First-principles data

We ran HSE06 hybrid DFT on triclinic LiIn(IO₃)₄ (P1̄) and found that its ε∞ is 3.72, its refractive index (RI) is 1.93, its double refraction is 0.188, its below-bandgap Fresnel reflectance is 0.101 and its electronic polarizability is 30.2 Å³ per formula unit.
We ran r²SCAN shifted to the HSE06 gap on monoclinic NaLiTiS₃ (P2₁/m) and found that its computed absorption threshold measured from the band-gap energy is 0.16 eV, its direct absorption onset at α = 10 μm⁻¹ is 2.09 eV and its maximum theoretical PV efficiency for a 0.5-micrometer-thick absorber (direct absorption only) is 22.7 %.
We ran EAM (force field) on trigonal Fe₇Al₂ (P3̄m1) and found that its volume per atom is 12.4 Å^3/atom.
When monoclinic AgCuBr₄ (C2/c) is calculated with r²SCAN+rVV10, the total magnetic moment per atom is 0.00 μB per atom.
We ran r2SCAN meta-GGA on GaAl3Te6 (P-1) and found that its E_f is -0.52 eV per atom.
When orthorhombic ScCu₅Zn₇ (Imm2) is calculated with r2SCAN meta-GGA, the reflectance (λ = 450 nm) is 50 %, the reflectance (λ = 550 nm) is 66 %, the reflectance (λ = 633 nm) is 75 % and the reflectance (λ = 650 nm) is 76 %.
We ran DFT (PBEsol) on BaPb3 (R-3m) (+0.75% uniaxial strain along [0001]) and found that its volume per atom is 32.8 Å^3/atom.
When ZnGa2AlAs4 (I-42m) is calculated with r2SCAN meta-GGA, the number of 4s electrons per arsenic atom in filled states is 1.5, the barycentre of the filled part of the As 4s band referenced to the Fermi energy is -10.44 eV, the number of 4p electrons per arsenic atom in filled states is 3.8 and the barycentre of the filled part of the As 4p band referenced to the Fermi energy is -2.33 eV.